Formula	Symmetry	Method	Remark	Result
V3MoO8	Cm	SevenNet-0 (machine-learned potential)	-	conventional cell volume (24 atoms) 301.3 Å³
BeFe2Ti3	P4/mmm	r2SCAN	-	conventional cell volume (Z = 1) 75.84 Å³
Sb3As	R-3m	SOGGA	doubtful: it relaxed to a cell whose proportions differ from the given one's by over 8%	unit cell volume (hexagonal axes, 24 atoms) 654.4 Å³
Ba2NiSbO6	Fm-3m	HSE12	-	unit cell volume (Z = 4) 506.3 Å³
CrFeMgO4	P4_122	r2SCAN+U	-	cell volume 289.0 Å³; number of atoms in the cell 28
MgCa	Pm-3m	r2SCAN+rVV10	-	cell volume (2 atoms) 62.16 Å³
Pt6ZnGa	Cmmm	PBEsol	-	unit cell volume 236.0 Å³; number of formula units Z 2; volume per atom 14.75 Å³
sodium hydroxide	P6_3/m	PBE	-	unit cell volume (Z = 6) 268.9 Å³
Sn2ZnNa6	C2/m	PBEsol	-	cell volume V 497.5 Å³; number of atoms in the cell 18; volume per atom 27.64 Å³
β-tellurium trioxide	-	SevenNet-l3i5 (machine-learned potential)	-	unit cell volume (hexagonal axes, 24 atoms) 291.5 Å³; volume per atom 12.15 Å³
CdIn2S4	I-4	vdW-DF-cx	-	cell volume (Z = 2) 350.1 Å³; volume per atom 25.01 Å³
Hg2SnSiBi4	I-4	HSE06	-	unit-cell volume 575.6 Å³; number of formula units Z 2
hexagonal cadmium telluride	-	PBE	-	unit cell volume 145.6 Å³; number of formula units Z 2; volume per atom 36.40 Å³
MgAg2SnTe2Se2	Fmm2	SevenNet-l3i5 (machine-learned potential)	-	conventional cell volume 1003 Å³; number of atoms in the cell 32
Co2Cu3NiAl6	Pm	r2SCAN	-	conventional cell volume 145.2 Å³; number of atoms in the cell 12; volume per atom 12.10 Å³
Zr3CrS8	R-3m	r2SCAN+rVV10	-	unit-cell volume (hexagonal axes, Z = 3) 790.6 Å³